Calculated properties

Ca2HgSi (space group Fm-3m) was studied in r²SCAN, where its unit cell volume equals 398.4 Å³ and its number of formula units Z equals 4.
Within r²SCAN, ZrTa2C3 (space group P-3m1) is found to have a cell volume of 70.28 Å³ and a number of formula units Z of 1.
Within SCAN, VNbC (space group R3m) is found to have a unit cell volume (hexagonal axes, Z = 3) of 113.9 Å³.
cotunnite-type BaCl<sub>2</sub> was studied in PET-OMat-S (machine-learned potential), where its unit cell volume (12 atoms) equals 369.6 Å³.
Within r²SCAN+rVV10, AgSc<sub>2</sub>O<sub>2</sub>(PO<sub>4</sub>) (space group P2<sub>1</sub>2<sub>1</sub>2<sub>1</sub>) is found to have a unit cell volume (Z = 4) of 474.4 Å³.
Within r²SCAN+rVV10, CuHTe (space group P-1) is found to have a unit cell volume of 113.0 Å³ and a number of atoms in the cell of 6.
Within PET-OMat-S+D3(BJ) (machine-learned potential), MgPtO<sub>3</sub> (space group Cmcm) is found to have a unit cell volume of 204.0 Å³ and a number of atoms in the cell of 20.
Within r²SCAN+SOC, PdAgGa<sub>2</sub> (space group P4/mmm) is found to have a unit cell volume of 62.73 Å³ and a number of atoms in the cell of 4.
Within r²SCAN, Ga<sub>6</sub>AlInAs<sub>7</sub>Sb (space group Cm) is found to have a volume of the conventional unit cell (32 atoms) of 772.7 Å³ and a volume per atom of 24.15 Å³.
Within r²SCAN+rVV10, AcICl<sub>3</sub> (space group P2<sub>1</sub>/m) is found to have a unit cell volume of 647.2 Å³ and a number of formula units Z of 4.
WSnPt<sub>2</sub>S<sub>8</sub> (space group C2/m) was studied in GGA-PBEsol, where its volume of the unit cell (Z = 2) equals 510.5 Å³ and its volume per atom equals 21.27 Å³.
Within r²SCAN+D3(BJ), In<sub>2</sub>GaP<sub>2</sub>Sb (space group P1) is found to have a cell volume V of 156.8 Å³ and a number of atoms in the cell of 6.
Within PET-OMAD-S (machine-learned potential), Ti<sub>2</sub>CuAl (space group Pmmm) is found to have a volume of the conventional unit cell (4 atoms) of 58.74 Å³.
Cs<sub>2</sub>Pt<sub>3</sub>Pb<sub>2</sub> (space group R-3m) was studied in r²SCAN, where its unit cell volume (hexagonal axes) equals 657.7 Å³, its number of atoms in the cell equals 21 and its volume per atom equals 31.32 Å³.
brucite H<sub>2</sub>MgO<sub>2</sub> (space group P-3m1) was studied in SevenNet-l3i5+D3(BJ) (machine-learned potential), where its volume of the unit cell (Z = 1) equals 39.65 Å³.
Ti<sub>3</sub>Co<sub>3</sub>RuAl (space group C222<sub>1</sub>) was studied in r²SCAN, where its cell volume V equals 422.9 Å³ and its number of atoms in the cell equals 32.